According to vdW-DF-cx, Y2Pd5PtSi (Cm) (remark: doubtful: it includes the strain energy of another functional's geometry) has a formation energy per atom of -0.95 eV/atom.

According to r2SCAN, AgPd2F6 (C2/m) has a formation energy per atom of -1.32 eV/atom.

At the r2SCAN level, NiMn2Se4 (C2/m) shows a formation energy per atom of -0.64 eV/atom.

At the r²SCAN+D3(BJ) level, rhombohedral Sc3InO6 (R-3, rhombohedral) shows a formation energy per atom of -3.35 eV/atom.

At the r2SCAN level, Ca5Ir3O12 (P-62m) shows a formation energy per atom of -2.16 eV/atom.

According to PBEsol, monoclinic BaLaFeAsO6 (Cm, monoclinic) has a formation energy per atom of -2.23 eV/atom.

At the r²SCAN+rVV10 level, monoclinic NaLi5At6 (C2/m, monoclinic) shows a formation energy per atom of -1.16 eV/atom.

At the PBEsol level, monoclinic ordered GeS0.8Te0.2 (C2/m, monoclinic) shows a formation energy per atom of -0.22 eV/atom.

According to r²SCAN+rVV10, monoclinic LiYI4 (P2/m, monoclinic) has a formation energy per atom of -1.53 eV/atom.

At the r2SCAN level, CaMgIn5 (P4/mmm) shows a formation energy per atom of -0.25 eV/atom.

At the r2SCAN level, tetragonal HfNb2Re3 (P4/mmm, tetragonal) shows a formation energy per atom of -0.38 eV/atom.

According to HSE06, LaPtNbO6 (P21/c) has a formation energy per atom of -2.30 eV/atom.